First-principles data

O8 Si1 Ti2 Zr1 in Cmmm, neutral O vacancy (V_O) (next to 1 Si and 2 Ti), 48-atom supercell / r²SCAN / mean outward shift of the defect site's first shell of neighbours 0.354 Å / largest shift of a host atom 0.396 Å
Ag1 Al2 Co2 in R3m, neutral Co-on-Ag antisite defect (Co_Ag), 35-atom supercell / r²SCAN / mean outward shift of the defect site's first shell of neighbours -0.048 Å / largest shift of a host atom 0.076 Å